Calculated properties

| compound | space group | method | result |
|---|---|---|---|
| Pd<sub>3</sub>Pt | I4/mmm, #139 | DFT (r2SCAN) | ρ 14.2 g/cm^3 |
| CaFeO<sub>7</sub>P<sub>2</sub> | P-1, #2 | r2SCAN+U shifted to the HSE06 gap | lowest photon energy with direct absorption coefficient α<sub>dir</sub> ≥ 1 μm⁻¹ 5.09 eV; theoretical blueshift of the absorption onset from the bandgap 0.89 eV; lowest photon energy with direct absorption coefficient α<sub>dir</sub> ≥ 10 μm⁻¹ 6.94 eV; direct absorption coefficient at 589 nm 0.00 per μm; photovoltaic efficiency limit of a 0.5 μm film from direct optical transitions 0.0 % |
| O<sub>9</sub>RhSr<sub>3</sub>Ti<sub>2</sub> | P-3m1, #164 | DFT (r2SCAN) | net spin moment 0.07 μ_B/atom |
| RhSSn | P2<sub>1</sub>/c, #14 | DFT (r2SCAN) | elastic constant C<sub>46</sub> -18.3 GPa |
| AgCl<sub>8</sub>CsGa<sub>2</sub> | P-3, #147 | r2SCAN+rVV10 | conduction-band effective mass 0.49 m_0 |
| AlN<sub>3</sub>Ti<sub>4</sub> | P6<sub>3</sub>/mmc, #194 | DFT (r2SCAN) | interband ε<sub>2</sub> at 0.5 eV 52; interband ε<sub>2</sub> at 0.75 eV 56; interband ε<sub>2</sub> at 1 eV 61; interband ε<sub>2</sub> at 1.25 eV 34; interband ε<sub>2</sub> at 1.5 eV 33; interband ε<sub>2</sub> at 2 eV 27 |
| B<sub>2</sub>GaTa<sub>3</sub> | P6<sub>3</sub>/mmc, #194 | DFT (r2SCAN) | Ta 5d contribution to N(E<sub>F</sub>) in states per eV per Ta atom 0.43; Ga 4s contribution to N(E<sub>F</sub>) in states per eV per Ga atom 0.013; Ga 4p contribution to N(E<sub>F</sub>) in states per eV per Ga atom 0.087; B 2p contribution to N(E<sub>F</sub>) in states per eV per B atom 0.054 |
| Ti3Co | Cmcm | AM05+U | DOS within ~0.4 eV of E<sub>F</sub> 1.274 states/eV per atom |
| B<sub>2</sub>CaFeRu | I-4m2, #119 | DFT (r2SCAN) | volume scaling exponent of the magnetic moment 0.02; bulk modulus (K) 82.0 GPa |
| Ag<sub>2</sub>KRbSe<sub>2</sub> | P-3m1, #164 | DFT (r2SCAN) | minimum optical phonon frequency ω<sub>min</sub> at the Γ point (imaginary modes negative) 45.07 cm⁻¹ |
| SiGeBi2Se6 | P31m | optPBE-vdW | volume 29.3 Å³ per atom |
| palladium(II) fluoride | P2<sub>1</sub>/c, #14 | DFT (r2SCAN) | hole DOS effective mass 4.2 m_0; effective density of states in the valence band at 300 K 2.1e+20 per cm³; energy separation between the two highest valence bands 0.04 eV |